Crystal; Symmetry; Functional; Result
Zn7InN2; P4/mmm; DFT (PBEsol); unit-cell volume (10 atoms) 141.4 Å³
tungsten(VI) oxide; #143; DFT (r2SCAN); unit-cell volume (Z = 18) 990.7 Å³
YAgIn2; I4/mmm; DFT (r2SCAN); "unit-cell volume 368.0 Å³; number of atoms in the cell 16"
InCu; #194; hybrid DFT (HSE06); "unit-cell volume 76.89 Å³; number of atoms in the cell 4"
HfSnZnN; #63; hybrid DFT (HSE06); "unit-cell volume 303.1 Å³; number of formula units Z 4"
Sr3PtTe4; #129; DFT (r2SCAN); unit-cell volume (Z = 2) 553.9 Å³
NiPd12Au6; #148; DFT (r2SCAN); "unit-cell volume (hexagonal axes) 888.6 Å³; number of atoms in the cell 57; volume per atom 15.59 Å³"
LiZnAsS4; I-4; r²SCAN+rVV10; unit-cell volume (Z = 2) 304.9 Å³
HgAl2Te4; #82; DFT (PBE); "unit-cell volume (14 atoms) 470.7 Å³; volume per atom 33.62 Å³"
La15FeGe9; #186; DFT (r2SCAN); unit-cell volume (Z = 2) 1492 Å³
TiIn; #221; DFT (PBEsol); "unit-cell volume 37.14 Å³; number of formula units Z 1"
Be3WN4; #215; DFT (r2SCAN); "unit-cell volume 71.44 Å³; number of formula units Z 1"
InGa4PBi4; #160; DFT (r2SCAN); "unit-cell volume (hexagonal axes) 925.1 Å³; number of formula units Z 3; volume per atom 30.84 Å³"
Heusler Co2TiAl; Fm-3m; DFT (r2SCAN); "unit-cell volume (16 atoms) 197.1 Å³; volume per atom 12.32 Å³"
Cd3SnSe4; Pm-3m; DFT (LDA); "unit-cell volume 178.4 Å³; number of atoms in the cell 8; volume per atom 22.30 Å³"
InPSnS; R3m; DFT (r2SCAN); "unit-cell volume (hexagonal axes, Z = 3) 313.4 Å³; volume per atom 26.11 Å³"